Computed values

[r2SCAN+U] monoclinic C1 Mn1 O3 (space group P2/c, no. 13): E_hull = 35 meV/atom, D_calc = 3.56 g/cm^3; vs expt.: C1 Mn1 O3 (rhodochrosite, R-3c): density 3.6 g/cm³ (mean specific gravity of gem material)
[r²SCAN] Ba2RhSn2 (space group C2/m): number of 5p electrons per barium atom in filled states = 6.0, normalized first moment of the occupied Ba 5p projected density of states about EF = -13.89 eV, number of 4d electrons per rhodium atom in filled states = 8.6, normalized first moment of the occupied Rh 4d projected density of states about EF = -1.97 eV, number of 5s electrons per tin atom in filled states = 1.6, normalized first moment of the occupied Sn 5s projected density of states about EF = -7.10 eV
[SevenNet-l3i5 (machine-learned potential)] rhombohedral Ni1 Pd2 Sn4 (space group R-3m, no. 166): wavenumber of the lowest-lying optical phonon at the Brillouin zone centre (negative if imaginary) = 53.92 cm⁻¹
[r²SCAN] O interstitial at the interface between GaAs and the Ge(001) substrate, 0.78 x 10^14 cm^-2 (remark: a nearly equal site gives another shift): impurity energy at the interface relative to the Ge interior = -0.07 eV, segregation energy from bulk GaAs = -0.55 eV, shift in band alignment of GaAs with respect to germanium = 0.03 eV
[r²SCAN] orthorhombic Hf1 Ni2 Ti3 (space group Cmcm, no. 63): electronic density of states N(EF) with SO coupling = 0.89 per eV per atom, E_coh (SOC) = 5.12 eV atom⁻¹
[HSE06] CuAu-ordered InAlAs2 (space group P-4m2, no. 115), point defect H_i: ε(-/+) − Ev = 0.93 eV, Ec − ε(-/+) = 0.60 eV
[r²SCAN] tetragonal Ba7 Sr8 (space group P4_2/mnm, no. 136): ΔHf = 0.03 eV atom⁻¹
[r2SCAN+D3(BJ)] monoclinic Bi1 Sb1 Se1 Te2 (space group P2/m, no. 10), uniaxially strained by +1.5% along [010], zero transverse strain: wavenumber of the lowest-lying optical phonon at the Brillouin zone centre (negative if imaginary) = 38.75 cm⁻¹